{"formula": "alpha-SnO", "sg": "P4/nmm", "xc": "PBE+D3(BJ)", "unit cell volume (4 atoms) [Å³]": 70.03, "volume per atom [Å³]": 17.51}
{"formula": "cubic CsPbCl3", "sg": "Pm-3m", "xc": "r²SCAN+rVV10", "unit cell volume (5 atoms) [Å³]": 178.2}
{"formula": "Rb2HfF6", "sg": "Cmcm", "xc": "r2SCAN", "unit cell volume (36 atoms) [Å³]": 564.1}
{"formula": "Ca6FeCr5O24", "sg": "I-4m2", "xc": "r²SCAN+U", "unit cell volume (72 atoms) [Å³]": 979.9}
{"formula": "TiNbN2", "sg": "C2/m", "xc": "AM05", "unit cell volume (Z = 4) [Å³]": 159.1}
{"formula": "WMn2InB4", "sg": "Pmmm", "xc": "LDA", "remark": "doubtful", "unit cell volume (Z = 1) [Å³]": 76.02}
{"formula": "orthorhombic SiS2", "xc": "PET-OMAD-S+D3(BJ) (machine-learned potential)", "unit cell volume [Å³]": 266.1, "number of atoms in the cell": 12}
{"formula": "Ti3Ge4Si2", "sg": "C222", "xc": "r2SCAN", "unit cell volume (18 atoms) [Å³]": 273.2}
{"formula": "Sc3ZrRu4", "sg": "C2/m", "xc": "PBEsol", "unit cell volume [Å³]": 515.3, "number of atoms in the cell": 32}
{"formula": "Co2Ni2Cu3", "sg": "C2/m", "xc": "r2SCAN", "unit cell volume (Z = 2) [Å³]": 154.5}
{"formula": "SrRu2SiBi2", "sg": "P4mm", "xc": "r2SCAN", "unit cell volume [Å³]": 301.1, "number of formula units Z": 2, "volume per atom [Å³]": 25.09}
{"formula": "Sc3In2Al", "sg": "P4/mmm", "xc": "HSE06", "unit cell volume [Å³]": 128.0, "number of atoms in the cell": 6}
{"formula": "K2HgPdF6", "sg": "Fm-3m", "xc": "r2SCAN", "unit cell volume (Z = 4) [Å³]": 680.0}
{"formula": "FrF5", "sg": "C2/c", "xc": "r2SCAN", "unit cell volume (24 atoms) [Å³]": 442.6}
{"formula": "rock-salt NbC", "sg": "Fm-3m", "xc": "LDA", "unit cell volume (8 atoms) [Å³]": 88.36}
{"formula": "Ge5SnSTeSe4", "sg": "Cm", "xc": "MACE-MPA-0 (machine-learned potential)", "unit cell volume (24 atoms) [Å³]": 593.7}
{"formula": "FePt3Mg2", "sg": "P4/mmm", "xc": "r2SCAN", "unit cell volume [Å³]": 90.44, "number of atoms in the cell": 6, "volume per atom [Å³]": 15.07}
{"formula": "CdI2-type MgI2", "sg": "P-3m1", "xc": "PBE+D3(BJ)", "unit cell volume (3 atoms) [Å³]": 100.4}
{"formula": "HfTa7Ge8As7Se", "sg": "Pm", "xc": "r2SCAN", "unit cell volume (24 atoms) [Å³]": 412.1, "volume per atom [Å³]": 17.17}
{"formula": "SrSnP", "sg": "P4/nmm", "xc": "PBE", "unit cell volume (6 atoms) [Å³]": 174.4}
{"formula": "MgHgSn2As2P2", "sg": "C2", "xc": "HSE06", "unit cell volume [Å³]": 423.2, "number of atoms in the cell": 16}
{"formula": "MgIrNiGa", "sg": "I-4m2", "xc": "r2SCAN", "unit cell volume (8 atoms) [Å³]": 107.3}
{"formula": "MoWCo4", "sg": "P-6m2", "xc": "r2SCAN", "unit cell volume (12 atoms) [Å³]": 140.4, "volume per atom [Å³]": 11.70}
{"formula": "CaBe2As2", "sg": "I4/mmm", "xc": "r²SCAN+rVV10", "unit cell volume [Å³]": 171.8, "number of formula units Z": 2}